* Hg4ZnSeTe4 (space group R3m), -0.5% uniaxial strain along [0001]: GAM volume 36 Å³/atom
* hexagonal CoIr₃Ge₂ (space group P6̄m2, No. 187), on the lattice of PtIr3Ge2: DFT (r2SCAN) density of states within about 0.2 eV of the Fermi level 0.635 states/eV per atom
* monoclinic Li₂V₃Si₃O₁₀ (space group C2/c, No. 15): r2SCAN+U net magnetic moment 0.2 μB/atom
* monoclinic Cs₃RbTl₂Br₆ (space group C2/m, No. 12): r2SCAN+rVV10 electrons per atom (filled shells, Cs 5p) 6.0, band centre from the valence band top (filled shells, Cs 5p) -7.02 eV, electrons per atom (filled shells, Rb 4p) 6.0, band centre from the valence band top (filled shells, Rb 4p) -9.34 eV, electrons per atom (filled shells, Tl 6s) 2.0, band centre from the valence band top (filled shells, Tl 6s) -3.26 eV
* orthorhombic NaNd₂CuS₄ (space group Cmcm, No. 63): r2SCAN shifted to the HSE06 gap (remark: 4f levels left out) computed onset above band gap 0.38 eV, onset of direct absorption at 10 per μm 3.48 eV, direct absorption at 589 nm 0.42 per μm, efficiency of an ideal solar cell 0.5 μm thick by direct absorption 13.8 %
* rhombohedral Fr₂HCl (space group R3̄m, No. 166), Cs_Fr defect, 1 in 14: DFT (r2SCAN) computed widest gap near the Fermi level 3.139 eV, computed gap between filled and empty levels 3.139 eV
* YAuGa5 (space group P4/mmm): DFT (r2SCAN) electrons per atom (filled shells, Ga 4p) 2.0, band centre from the Fermi level (filled shells, Ga 4p) -3.84 eV
* tetragonal SrPb₂O (space group I4/mmm, No. 139): r2SCAN+rVV10 formation energy -1.5 eV/atom